First-principles data

AsCd2Ge2P3 in C2, monoclinic, ε = +2% along [100], all other strain components zero / vdW-DF-cx / strain energy 3.129 meV/atom / uniaxial stress (tension positive) 2.083 GPa
Co2NiAl3 in P4/mmm / rSCAN / mean density of states in a window of roughly ±0.2 eV centred on EF 0.563 states/eV per atom